Calculations on Mg30MnSnO32 (space group P4/mmm) with r2SCAN+U shifted to the HSE06 gap yield a refractive index at 589 nm (across c) of 1.85 and a refractive index at 589 nm (along c) of 1.88.

Calculations on AgHg2InSe4 (space group I-42m) with HSE yield a calculated band gap of 0.4 eV.